weberite-type La₃TaO₇, point defect Alᵢ by DFT (r2SCAN) -> voltage for one added Al atom -0.81 V, volume that one added Al atom takes up 22.3 Å³, change of the cell's net moment with one Al atom added 1 μB